Simulation summary

Mg₃Pd₄In₄ (Immm) by DFT-r2SCAN → nearest neighbours (Pd–In) 2.71 Å, nearest neighbours (Mg–Pd) 2.78 Å
F-43m GaP(110) on I-42d ZnSiAs2(110) by r2SCAN+rVV10 with HSE06 band edges → valence offset (film less substrate) -0.386 eV, conduction offset (film less substrate) 0.133 eV
Ba₂CaPt₇B₂ (R3̄m) by DFT-r2SCAN → interband ε2 (3 eV) 11, interband ε2 (5 eV) 6.7
NaTe₆ (C2/c) by r2SCAN+rVV10 → mean Bader basin volume (Na) 11.4 Å³, mean Bader basin volume (Te) 36.9 Å³